Calculated properties

1. Pd3PtAg [C2/m]: r²SCAN with spin–orbit coupling spin magnetization μ₀M 0.17 T
2. ScTi5Co6 [Immm]: r²SCAN with spin–orbit coupling spin magnetization μ₀M 0.33 T